{"formula": "KFe2(HSeO3)(SeO3)3", "sg": "P2", "xc": "DFT-HSE06", "theoretical bandgap energy [eV]": 3.5}
{"formula": "Bi1 I2 S2 Sb1", "sg": "Pmn21, No. 31", "case": "free-standing 2D crystal, 1 layer thick", "xc": "rev-vdW-DF2", "remark": "doubtful: the k-points may have missed a band edge, or a crossing of bands", "theoretical bandgap energy [eV]": 1.6}